Formula  Symmetry  Functional  Remark  Result
RbAu(IO3)4  C2  r²SCAN  signs depend on the cell's orientation  lattice contribution to the linear electro-optic coefficient r43 -5.37 pm/V; lattice contribution to the linear electro-optic coefficient r61 -4.16 pm/V; lattice contribution to the linear electro-optic coefficient r22 -3.36 pm/V; lattice contribution to the linear electro-optic coefficient r32 -2.93 pm/V; lattice contribution to the linear electro-optic coefficient r12 -1.15 pm/V; lattice contribution to the linear electro-optic coefficient r41 -2.16 pm/V
CIPS (CuInP2S6)  Cc  r2SCAN and r2SCAN+rVV10  signs depend on the cell's orientation  lattice contribution to the linear electro-optic coefficient r33 5.62 pm/V; lattice contribution to the linear electro-optic coefficient r31 0.91 pm/V; lattice contribution to the linear electro-optic coefficient r53 0.41 pm/V; lattice contribution to the linear electro-optic coefficient r51 0.07 pm/V; lattice contribution to the linear electro-optic coefficient r42 0.00 pm/V; lattice contribution to the linear electro-optic coefficient r23 -0.59 pm/V
Ca4AsPO  I4mm  r²SCAN  signs depend on the cell's orientation  lattice contribution to the linear electro-optic coefficient r13 1.32 pm/V; lattice contribution to the linear electro-optic coefficient r51 0.12 pm/V; lattice contribution to the linear electro-optic coefficient r33 0.11 pm/V
Ag3TaSe3S  R3m  r2SCAN and r2SCAN+rVV10  signs depend on the cell's orientation  lattice contribution to the linear electro-optic coefficient r22 0.20 pm/V; lattice contribution to the linear electro-optic coefficient r33 -0.28 pm/V; lattice contribution to the linear electro-optic coefficient r13 0.21 pm/V; lattice contribution to the linear electro-optic coefficient r51 0.02 pm/V
Ba2MgSbAs  Cmc21  r2SCAN and r2SCAN+rVV10  signs depend on the cell's orientation  lattice contribution to the linear electro-optic coefficient r23 2.14 pm/V; lattice contribution to the linear electro-optic coefficient r42 1.40 pm/V; lattice contribution to the linear electro-optic coefficient r33 -1.82 pm/V; lattice contribution to the linear electro-optic coefficient r13 1.03 pm/V; lattice contribution to the linear electro-optic coefficient r51 0.12 pm/V
Zr2TiPt4Sb4  I-42m  r²SCAN  signs depend on the cell's orientation  lattice contribution to the linear electro-optic coefficient r41 -0.50 pm/V; lattice contribution to the linear electro-optic coefficient r63 -0.57 pm/V
Ge  P43212  r²SCAN  signs depend on the cell's orientation  lattice contribution to the linear electro-optic coefficient r41 -0.07 pm/V
LaAgTa2O7  I-4m2  r²SCAN  signs depend on the cell's orientation  lattice contribution to the linear electro-optic coefficient r51 -1.55 pm/V; lattice contribution to the linear electro-optic coefficient r13 -1.16 pm/V